DFT-r2SCAN run on LaAlGe2O7 (space group P21/c) finished: total magnetic moment = 0.00 μB/formula unit